DFT results

Compound & Symmetry & Theory & Remark & Result \\
\hline
Cr$_{6}$Cu$_{2}$CN & Fm$\bar{3}$m, No. 225 & r2SCAN meta-GGA & - & volume of the conventional unit cell (40 atoms) 430.3 Å³ \\
Sn$_{2}$PbSi & R3m, No. 160 & r2SCAN meta-GGA & - & volume of the conventional unit cell (hexagonal axes, 12 atoms) 392.2 Å³ \\
Fe$_{2}$PdS$_{4}$ & P2$_{1}$/c, No. 14 & r²SCAN+rVV10 & - & volume of the conventional unit cell 287.0 Å³; number of atoms in the cell 14; volume per atom 20.50 Å³ \\
Nd$_{2}$MgTiO$_{6}$ & P2$_{1}$/c, No. 14 & r2SCAN meta-GGA & - & volume of the conventional unit cell 238.6 Å³; number of formula units Z 2 \\
Ca$_{2}$FeO$_{3}$Br & P4/nmm, No. 129 & r²SCAN+rVV10 & not the ground state & volume of the conventional unit cell (Z = 2) 214.8 Å³; volume per atom 15.34 Å³ \\
CsCl-type NiZr & - & DFT (PBE) & - & volume of the conventional unit cell (Z = 1) 33.12 Å³; volume per atom 16.56 Å³ \\
CrRh$_{2}$ & I4/mmm, No. 139 & HSE06 hybrid DFT & - & volume of the conventional unit cell (6 atoms) 76.53 Å³ \\
Cd$_{5}$ZnSe$_{6}$ & P$\bar{3}$m1, No. 164 & DFT (PBEsol) & - & volume of the conventional unit cell 258.3 Å³; number of formula units Z 1 \\
Cu$_{2}$GeSe$_{2}$Te & Imm2, No. 44 & DFT (PBEsol) & - & volume of the conventional unit cell (12 atoms) 272.9 Å³ \\
Ni6SbO8 & Fm-3m & r2SCAN meta-GGA & - & volume of the conventional unit cell 612.6 Å³; number of formula units Z 4 \\
AgCuPd$_{2}$F$_{8}$ & P$\bar{1}$, No. 2 & r2SCAN meta-GGA & - & volume of the conventional unit cell 318.7 Å³; number of atoms in the cell 24 \\
TiFe4P12 & Im-3 & r2SCAN meta-GGA & - & volume of the conventional unit cell 458.3 Å³; number of formula units Z 2 \\
Cu$_{3}$ZnV$_{4}$O$_{14}$ & P1, No. 1 & r²SCAN+U & - & volume of the conventional unit cell 293.3 Å³; number of atoms in the cell 22; volume per atom 13.33 Å³ \\
In$_{2}$B$_{3}$ & Immm, No. 71 & r2SCAN meta-GGA & - & volume of the conventional unit cell 153.0 Å³; number of atoms in the cell 10 \\
Y$_{2}$NiSnSe$_{6}$ & C2, No. 5 & r²SCAN+rVV10 & - & volume of the conventional unit cell (160 atoms) 4118 Å³ \\
InSb & I4/m, No. 87 & HISS & - & volume of the conventional unit cell (16 atoms) 439.7 Å³ \\
MoSeTe & P-6m2 & r²SCAN+D3(BJ) & - & volume of the conventional unit cell (Z = 2) 136.9 Å³ \\
Hf$_{6}$FePt$_{2}$ & Amm2, No. 38 & r2SCAN meta-GGA & - & volume of the conventional unit cell (18 atoms) 342.7 Å³ \\
CsDyZnTe$_{3}$ & Cmcm, No. 63 & r2SCAN meta-GGA & - & volume of the conventional unit cell (24 atoms) 881.3 Å³ \\
MnNiPd$_{6}$ & P4/mmm, No. 123 & r2SCAN meta-GGA & - & volume of the conventional unit cell 115.5 Å³; number of atoms in the cell 8 \\
BaBe$_{2}$CoF$_{8}$ & C2/m, No. 12 & r²SCAN+U & - & volume of the conventional unit cell (24 atoms) 325.2 Å³; volume per atom 13.55 Å³ \\
CsMgI3 & P63/mmc & vdW-DF3-opt1 & - & volume of the conventional unit cell (10 atoms) 390.8 Å³ \\
RuNi$_{3}$Ge$_{2}$Si$_{2}$ & Pm, No. 6 & MS2 & - & volume of the conventional unit cell 102.8 Å³; number of formula units Z 1 \\
SnSiO$_{4}$ & Cmmm, No. 65 & CHGNet 0.3.0+D3(BJ) (machine-learned potential) & - & volume of the conventional unit cell (12 atoms) 119.8 Å³; volume per atom 9.984 Å³ \\